Calculated properties

Task: estimate the r2SCAN meta-GGA result for Er2(SeO3)3 (P-1) (at 300 K).
Answer: κL ∥ a (within one 100 nm grain) 1.9 W/m-K, κL ∥ b (within one 100 nm grain) 1.4 W/m-K and c-axis κph within one 100 nm crystallite 1.4 W/m-K

Task: estimate the r2SCAN meta-GGA result for LiNaSe (Pnma) (at 300 K).
Answer: κL ∥ a (within one 100 nm grain) 2.5 W/m-K, κL ∥ b (within one 100 nm grain) 3.0 W/m-K and c-axis κph within one 100 nm crystallite 2.4 W/m-K

Task: estimate the r²SCAN+U result for AlCrNiO4 (P41) (at 600 K).
Answer: κL ∥ a (within one 100 nm grain) 3.9 W/m-K, κL ∥ b (within one 100 nm grain) 3.9 W/m-K and c-axis κph within one 100 nm crystallite 4.4 W/m-K

Task: estimate the r2SCAN meta-GGA result for Ba3N6Si2Sr2 (C2/c) (at 300 K).
Answer: κL ∥ a (within one 100 nm grain) 1.9 W/m-K, κL ∥ b (within one 100 nm grain) 1.5 W/m-K and c-axis κph within one 100 nm crystallite 1.5 W/m-K

Q: What does r2SCAN meta-GGA give for BeKO9P3 (P212121) (at 300 K)?
A: The c-axis κph within one 100 nm crystallite is 0.92 W/m-K.

Task: estimate the r²SCAN+rVV10 result for MgPTe3 (C2/m) (at 600 K).
Answer: κL ∥ a (within one 100 nm grain) 1.2 W/m-K, κL ∥ b (within one 100 nm grain) 1.1 W/m-K and c-axis κph within one 100 nm crystallite 0.33 W/m-K

Task: estimate the r2SCAN meta-GGA result for In6S7 (P21/m) (at 300 K).
Answer: κL ∥ a (within one 100 nm grain) 0.54 W/m-K, κL ∥ b (within one 100 nm grain) 0.98 W/m-K and c-axis κph within one 100 nm crystallite 0.39 W/m-K

Task: estimate the r2SCAN meta-GGA result for CuF2O3W (P21/m) (at 600 K).
Answer: κL ∥ a (within one 100 nm grain) 2.5 W/m-K, κL ∥ b (within one 100 nm grain) 1.5 W/m-K and c-axis κph within one 100 nm crystallite 2.3 W/m-K

Task: estimate the r2SCAN meta-GGA result for Ca2HfN4Zr (P2/m) (at 300 K).
Answer: κL ∥ a (within one 100 nm grain) 7.0 W/m-K, κL ∥ b (within one 100 nm grain) 8.7 W/m-K and c-axis κph within one 100 nm crystallite 4.0 W/m-K

Q: What does r2SCAN meta-GGA give for BiIn2O6Sc (R3) (at 300 K)?
A: The κL ∥ a (within one 100 nm grain) is 2.7 W/m-K, the κL ∥ b (within one 100 nm grain) is 2.7 W/m-K and the c-axis κph within one 100 nm crystallite is 2.5 W/m-K.

Task: estimate the r2SCAN meta-GGA result for montebrasite (AlHLiO5P) (at 300 K).
Answer: κL ∥ a (within one 100 nm grain) 6.7 W/m-K, κL ∥ b (within one 100 nm grain) 8.2 W/m-K and c-axis κph within one 100 nm crystallite 6.0 W/m-K

Q: What does r²SCAN+rVV10 give for BiKTe2 (R-3m) (at 300 K)?
A: The κL ∥ a (within one 100 nm grain) is 1.6 W/m-K, the κL ∥ b (within one 100 nm grain) is 1.6 W/m-K and the c-axis κph within one 100 nm crystallite is 1.1 W/m-K.

Q: What does r²SCAN+U give for B4FeO7 (P21/m) (at 600 K)?
A: The κL ∥ a (within one 100 nm grain) is 5.0 W/m-K, the κL ∥ b (within one 100 nm grain) is 6.0 W/m-K and the c-axis κph within one 100 nm crystallite is 5.1 W/m-K.

Task: estimate the r2SCAN meta-GGA result for BaO4Tm2 (Pnma) (at 300 K).
Answer: κL ∥ a (within one 100 nm grain) 3.2 W/m-K, κL ∥ b (within one 100 nm grain) 7.8 W/m-K and c-axis κph within one 100 nm crystallite 2.8 W/m-K

Q: What does r2SCAN meta-GGA give for Sr3Al2MoO9 (P-3m1) (at 600 K)?
A: The κL ∥ a (within one 100 nm grain) is 4.0 W/m-K, the κL ∥ b (within one 100 nm grain) is 4.0 W/m-K and the c-axis κph within one 100 nm crystallite is 3.9 W/m-K.

Task: estimate the r²SCAN+U+rVV10 result for V3O7 (Pmmn) (at 300 K).
Answer: κL ∥ a (within one 100 nm grain) 7.4 W/m-K, κL ∥ b (within one 100 nm grain) 5.1 W/m-K and c-axis κph within one 100 nm crystallite 3.0 W/m-K

Q: What does r²SCAN+U give for CoMnO3 (R-3) (at 600 K)?
A: The κL ∥ a (within one 100 nm grain) is 6.2 W/m-K, the κL ∥ b (within one 100 nm grain) is 6.2 W/m-K and the c-axis κph within one 100 nm crystallite is 4.7 W/m-K.

Q: What does r²SCAN+U give for CoB4O7 (Cmcm) (at 300 K)?
A: The κL ∥ a (within one 100 nm grain) is 9.8 W/m-K, the κL ∥ b (within one 100 nm grain) is 9.9 W/m-K and the c-axis κph within one 100 nm crystallite is 14 W/m-K.

Task: estimate the r2SCAN meta-GGA result for As3O9Sc (Cc) (at 600 K).
Answer: κL ∥ a (within one 100 nm grain) 1.2 W/m-K, κL ∥ b (within one 100 nm grain) 1.2 W/m-K and c-axis κph within one 100 nm crystallite 1.1 W/m-K

Q: What does r²SCAN+rVV10 give for AgIn5Se8 (P-42m) (at 300 K)?
A: The κL ∥ a (within one 100 nm grain) is 1.7 W/m-K, the κL ∥ b (within one 100 nm grain) is 1.7 W/m-K and the c-axis κph within one 100 nm crystallite is 0.51 W/m-K.

Q: What does r2SCAN meta-GGA give for O3SY3 (R-3) (at 300 K)?
A: The κL ∥ a (within one 100 nm grain) is 8.2 W/m-K, the κL ∥ b (within one 100 nm grain) is 8.2 W/m-K and the c-axis κph within one 100 nm crystallite is 4.1 W/m-K.

Task: estimate the r2SCAN meta-GGA result for CdZnSeS (P3m1) (at 300 K).
Answer: κL ∥ a (within one 100 nm grain) 3.0 W/m-K, κL ∥ b (within one 100 nm grain) 3.0 W/m-K and c-axis κph within one 100 nm crystallite 2.5 W/m-K

Q: What does r²SCAN+rVV10 give for Mg4TeSe2S (P-4m2) (at 300 K)?
A: The κL ∥ a (within one 100 nm grain) is 6.6 W/m-K, the κL ∥ b (within one 100 nm grain) is 6.6 W/m-K and the c-axis κph within one 100 nm crystallite is 2.6 W/m-K.

Q: What does r2SCAN meta-GGA give for Ag2HfF6 (P-62m) (at 300 K)?
A: The κL ∥ a (within one 100 nm grain) is 0.98 W/m-K, the κL ∥ b (within one 100 nm grain) is 0.98 W/m-K and the c-axis κph within one 100 nm crystallite is 3.0 W/m-K.